compound	symmetry	functional	remark	result
KTi2CP	P4mm, No. 99	DFT (LDA)	-	unit cell volume 103.7 Å³; number of formula units Z 1; volume per atom 20.74 Å³
PdAu2	Cmcm, No. 63	EAM (force field)	-	unit cell volume (12 atoms) 194.5 Å³
Y2O3 (yttrium oxide)	R-3c, No. 167	WC	-	unit cell volume (hexagonal axes, 30 atoms) 430.6 Å³
Fe2Ni8Rh	C2/m	DFT (r2SCAN)	-	unit cell volume 244.9 Å³; number of atoms in the cell 22; volume per atom 11.13 Å³
MgZnSn2O6	R3	DFT-PBEsol	-	unit cell volume (hexagonal axes, 30 atoms) 341.5 Å³
CsCl-type cobalt aluminide	-	DFT-PBEsol	-	unit cell volume 22.66 Å³; number of atoms in the cell 2
MgCu2Zn3O6	P31m	DFT-PBEsol	-	unit cell volume (12 atoms) 139.8 Å³; volume per atom 11.65 Å³
CdZn2S2Se	R3m	hybrid DFT (HSE06)	-	unit cell volume (hexagonal axes, 18 atoms) 409.2 Å³
Nd2Ru3Fe3Si4	P2/m, No. 10	DFT-PBEsol	-	unit cell volume 178.6 Å³; number of formula units Z 1
Sn7S3SeTe3	R3m, No. 160	DFT (r2SCAN)	-	unit cell volume (hexagonal axes) 1200 Å³; number of formula units Z 3
TlCu2ZrF8	C2/m	DFT (r2SCAN)	-	unit cell volume 385.7 Å³; number of formula units Z 2
RbK2TeH	P4/mmm, No. 123	hybrid DFT (HSE06)	-	unit cell volume 162.8 Å³; number of formula units Z 1
BiIrTe	P213	r2SCAN+rVV10	-	unit cell volume (12 atoms) 279.7 Å³; volume per atom 23.31 Å³
CsBi2F7	Cmmm, No. 65	SOGGA	-	unit cell volume 388.4 Å³; number of atoms in the cell 20
Sn3AsO4F3	R3, No. 146	DFT-PBEsol	-	unit cell volume (hexagonal axes, 33 atoms) 575.7 Å³
NaMgH2	P4/mmm, No. 123	DFT (r2SCAN)	-	unit cell volume (4 atoms) 55.44 Å³
AuAlI4	I-4, No. 82	r2SCAN+rVV10	-	unit cell volume (Z = 2) 446.4 Å³; volume per atom 37.20 Å³
LaIr3	R-3m, No. 166	SCAN	-	unit cell volume (hexagonal axes) 653.8 Å³; number of atoms in the cell 36
SrMnIrAs2	F222, No. 22	hybrid DFT (HSE06)	doubtful: it relaxed to a cell whose proportions differ from the given one's by over 8%	unit cell volume 407.8 Å³; number of atoms in the cell 20; volume per atom 20.39 Å³
AgAlSeS	Cc, No. 9	HSE06+D3	-	unit cell volume 352.0 Å³; number of atoms in the cell 16
YCuSn	P4/nmm, No. 129	hybrid DFT (HSE06)	-	unit cell volume (Z = 2) 132.8 Å³
HfWN2	P-6, No. 174	DFT-PBEsol	-	unit cell volume (12 atoms) 136.1 Å³
CsCuCrSe3	Cmcm, No. 63	DFT-PBE	-	unit cell volume (Z = 4) 614.2 Å³
MgB	R-3m, No. 166	DFT (r2SCAN)	-	unit cell volume (hexagonal axes, 12 atoms) 151.4 Å³